Calculated properties

cubic YCuAgAl (space group F4̄3m) was studied in r²SCAN, where its Y-4d N(EF) per eV per Y atom equals 0.65, its Cu-3d N(EF) per eV per Cu atom equals 0.10, its Ag-4d N(EF) per eV per Ag atom equals 0.057 and its Al-3p N(EF) per eV per Al atom equals 0.37.
Electrons as charge carriers in monoclinic La₂Ti₂SiO₉ (space group C2/m) was studied in r²SCAN + SOC, where its maximum power factor divided by relaxation time at 300 K equals 12 ×10¹⁰ W/(m K² s), its maximum power factor divided by relaxation time at 600 K equals 16 ×10¹⁰ W/(m K² s) and its maximum power factor divided by relaxation time at 900 K equals 17 ×10¹⁰ W/(m K² s).
Within r²SCAN+rVV10, Y4BiAs3 (space group P63/mmc) is found to have a DOS at the Fermi level (SOC included) of 0.21 per eV per atom.
Nd2HgO4 (space group C2/m) was studied in HSE, where its clamped-ion dielectric permittivity ε(∞) equals 4.09, its real part of the refractive index equals 2.02, its Δn equals 0.140, its below-bandgap Fresnel reflectance equals 0.115 and its electronic dipole polarizability equals 14.2 Å³ per formula unit.
Co2(TeO3)F2 (space group Pnma) was studied in r²SCAN+U, where its maximum phonon wavenumber equals 793 cm-1, its average phonon frequency equals 305 cm-1, its Debye characteristic temperature from the first moment of the phonon spectrum equals 586 K, its width of the largest phonon bandgap equals 103 cm-1, its ZPE equals 56.8 meV atom⁻¹ and its mass-specific isochoric heat capacity at 298 K equals 0.491 kJ/(kg K).
Within r²SCAN, monoclinic RhPdSb₄ (space group P2₁/c) is found to have a closest Rh–Sb contact distance of 2.62 Å and a closest Pd–Sb contact distance of 2.69 Å.
trigonal PdCu₃Au₇ (space group P3m1) was studied in r²SCAN, where its mean Pd Bader volume equals 15.3 Å^3, its mean Cu Bader volume equals 12.3 Å^3 and its mean Au Bader volume equals 18.7 Å^3.
Within rev-vdW-DF2, rhombohedral LaRhF₆ (space group R3̄) (on the lattice of YRhF6) (remark: doubtful: it relaxed to a cell whose proportions differ from the given one's by over 8%) is found to have a theoretical band-gap energy of 2.01 eV.
orthorhombic Ca₅Ge₂Te₂ (space group Cmce) was studied in r²SCAN+rVV10, where its me* equals 0.97 m₀.
Within r²SCAN, rhombohedral Bi₆SbO₁₂ (space group R3̄) is found to have a CIELAB lightness L* of 48, a CIE 1976 a* coordinate of 1, a CIELAB b* of -5 and a CIE 1976 a,b chroma of 5.
orthorhombic perovskite zinc metagermanate was studied in r²SCAN, where its thermal pressure coefficient along the a axis at 300 K equals 6.9 MPa/K, its compressive thermal stress along b per unit temperature rise in a fixed cell at 300 K equals 4.8 MPa/K and its c-axis thermal pressure coefficient at 300 K equals 5.2 MPa/K.
orthorhombic Y₃Ni₂Ge₇ (space group Cmmm) was studied in r²SCAN, where its mean atomic volume equals 18.3 Å3/atom.